Calculated properties

## ScGaBr6 in Fm-3m, No. 225
DFT-r2SCAN results
remark: doubtful
hole mass (harmonic mean over directions): 1.066 m_e

## CsPu2F6 in C2/m, No. 12
DFT-r2SCAN results
calculated band gap: 0.00 eV

## Mg3TaIr4 in P4/mmm, No. 123
LAK results
formation energy: -0.72 eV per atom

## Pt4CoNi in P4/mmm, No. 123, 1 + 1 superlattice
TASK results
net magnetic moment: 0.78 μB per atom

## RhIn3 in P42/mnm, at 4 GPa
DFT-r2SCAN results
volume: 21.3 Å³ per atom

## Sr3Pt2P3 in Cmcm, No. 63
DFT-r2SCAN results
permittivity at 633 nm (ε1): 6.9
permittivity at 633 nm (ε2): 8.0

## PtTi6N4 in Cmcm, No. 63
DFT-r2SCAN results
nearest neighbours (Ti–N): 2.01 Å
nearest neighbours (Pt–Ti): 2.53 Å

## Sc2Au6In in C2/m
DFT-r2SCAN results
states at Fermi level with spin-orbit coupling: 0.32 per eV per atom